First-principles data

SevenNet-0 (machine-learned potential) run on BN (space group F-43m), +1% biaxial strain in the (111) plane finished: E_strained − E_unstrained = 3.231 meV atom⁻¹, average in-plane stress (σ_xx + σ_yy)/2 (tensile > 0) = 8.643 GPa
PBE+D3(BJ) run on tetragonal ordered AlP0.5Sb0.5 (space group P-4m2), -2% [100] uniaxial strain finished: E_strained − E_unstrained = 3.154 meV atom⁻¹, uniaxial tensile stress (negative in compression) = -2.089 GPa
PET-OMat-S (machine-learned potential) run on wurtzite GaN (space group P63mc), -1% uniaxial strain along [0001] finished: E_strained − E_unstrained = 1.348 meV atom⁻¹, uniaxial tensile stress (negative in compression) = -3.580 GPa
DFT-r2SCAN run on AlSb (aluminium antimonide), +3% (001) biaxial strain finished: E_strained − E_unstrained = 13.78 meV atom⁻¹, average in-plane stress (σ_xx + σ_yy)/2 (tensile > 0) = 2.415 GPa